Calculated properties

compound, space group, theory, remark, result
tetragonal FeNi2Al3, P4/mmm, PBEsol, -, unit cell volume 69.73 Å³; number of formula units Z 1
orthorhombic LiO2Cl, Cmcm, LDA, doubtful: it relaxed to a cell whose proportions differ from the given one's by over 8%, unit cell volume 191.5 Å³; number of atoms in the cell 16; volume per atom 11.97 Å³
orthorhombic Ag3Cu5, Cmmm, PET-MAD-S 1.6 (machine-learned potential), -, unit cell volume 219.6 Å³; number of formula units Z 2
rhombohedral Ta2Mo3, R-3m, optB88-vdW, -, unit cell volume (hexagonal axes) 250.1 Å³; number of formula units Z 3
tetragonal TiTaO4, P-4m2, SevenNet-l3i5 (machine-learned potential), -, unit cell volume (Z = 1) 62.73 Å³; volume per atom 10.46 Å³
tetragonal In4GaAs2Sb3, I-4m2, PBEsol, -, unit cell volume (20 atoms) 614.3 Å³
Nb6Ni7 mu phase, -, r2SCAN, -, "unit cell volume (hexagonal axes, 39 atoms) 534.7 Å³; volume per atom 13.71 Å³"
half-Heusler LiCaP, -, PET-OMAD-S (machine-learned potential), -, unit cell volume 266.0 Å³; number of formula units Z 4; volume per atom 22.17 Å³
BaSr2Mn2Si4O14, C2, r²SCAN+U, -, unit cell volume (46 atoms) 588.8 Å³; volume per atom 12.80 Å³
tetragonal CaRhGe3, I4mm, PBEsol, -, unit cell volume 190.1 Å³; number of formula units Z 2; volume per atom 19.01 Å³
tetragonal PdNi4, I4/mmm, MEAM (force field), -, unit cell volume (10 atoms) 118.2 Å³
tetragonal Pd4Si, P4/nmm, PET-MAD-S 1.6 (machine-learned potential), -, unit cell volume 151.3 Å³; number of atoms in the cell 10; volume per atom 15.13 Å³
YBiO2Se, Cmcm, HSE06, -, unit cell volume 357.2 Å³; number of atoms in the cell 20
rhombohedral GeSi3, R3m, LDA, -, unit cell volume (hexagonal axes) 240.8 Å³; number of formula units Z 3
tetragonal KCdCl2Br, P4/mmm, vdW-DF-cx, -, unit cell volume (Z = 1) 147.0 Å³; volume per atom 29.39 Å³
baddeleyite-type NbON, P2_1/c, r2SCAN, -, unit cell volume 128.6 Å³; number of formula units Z 4
tetragonal LiYTe2, P4/mmm, r2SCAN, -, unit cell volume (Z = 1) 115.0 Å³
orthorhombic ordered Sc3.5In1.5N, Cmmm, r2SCAN, -, unit cell volume (24 atoms) 446.2 Å³
InGaNSb, R3m, PW91, -, unit cell volume (hexagonal axes) 275.5 Å³; number of atoms in the cell 12
monoclinic BaMg16Zn15Te32, C2, HSEsol, -, unit cell volume (Z = 2) 3986 Å³; volume per atom 31.14 Å³
rhombohedral GeTe, -, vdW-DF-cx, -, "unit cell volume (hexagonal axes, Z = 3) 159.8 Å³; volume per atom 26.64 Å³"
rhombohedral USn, R-3m, LDA, -, "unit cell volume (hexagonal axes, Z = 3) 132.8 Å³"
monoclinic BiPTa2O4S4, Cm, PET-OMAD-S+D3(BJ) (machine-learned potential), -, unit cell volume 415.6 Å³; number of atoms in the cell 24
CsK3LaBi3S8, R-3m, r²SCAN+rVV10, -, "unit cell volume (hexagonal axes, Z = 3) 1367 Å³; volume per atom 28.47 Å³"
orthorhombic Sn6PbGeSi4, C222, r2SCAN, -, unit cell volume 697.5 Å³; number of formula units Z 2
orthorhombic BaCoSi2O6, Fdd2, r²SCAN+U, -, unit cell volume (80 atoms) 1280 Å³
orthorhombic AlHf2O3, Pmmn, r2SCAN, -, unit cell volume 160.8 Å³; number of atoms in the cell 12; volume per atom 13.40 Å³
monoclinic Li2FeO3, C2, r²SCAN+U, -, unit cell volume 205.0 Å³; number of formula units Z 4; volume per atom 8.540 Å³
monoclinic NbOI2, C2, MACE-MPA-0+D3(BJ) (machine-learned potential), -, unit cell volume 441.9 Å³; number of atoms in the cell 16
tetragonal SrNiGe3, I4mm, r2SCAN, -, unit cell volume 189.9 Å³; number of atoms in the cell 10
NaCl-type KI, -, PET-OMAD-S (machine-learned potential), -, unit cell volume 343.9 Å³; number of formula units Z 4
tetragonal SnPtO4, I4_1md, r²SCAN+rVV10, -, unit cell volume 273.6 Å³; number of formula units Z 4